Calculated properties

Formula; Symmetry; Functional; DMC cohesive energy [eV/atom]; experiment
palmierite-type barium phosphate; -; diffusion Monte Carlo on cohesion (with LDA's fixed nodes); 5.86; -
Li2BF5; I4_1/amd; diffusion Monte Carlo on cohesion (with LDA's fixed nodes); 4.92; -
Y2Si3O3N4; P-42_1m; diffusion Monte Carlo on cohesion (with LDA's fixed nodes); 6.58; -
aluminum phosphate; P2_1; diffusion Monte Carlo on cohesion (with LDA's fixed nodes); 5.90; -
anhydrite-type sodium perchlorate; -; diffusion Monte Carlo on cohesion (with LDA's fixed nodes); 2.79; cohesive energy 2.818 eV per atom
Sr2ScF7 (strontium scandium fluoride); P2_1/c; diffusion Monte Carlo on cohesion (with LDA's fixed nodes); 5.577; -